First-principles data

- Fe₈O₉ in P1̄: harmonic phonons (r2SCAN+U, with PBEsol+U's Born charges) r2SCAN+U rms vibrational amplitude of Fe per Cartesian direction at 298 K 0.075 Å, Fe-projected mean phonon frequency from r2SCAN+U 206 cm-1